Simulation summary

## Ag2In2Te3S (C2)
r2SCAN results
slope of the CB edge energy vs. temperature at T = 300 K in a fixed cell: -0.10 meV/K
CBM ZPR (fixed lattice): -15 meV
conduction band edge shift at 300 K (fixed lattice): -37 meV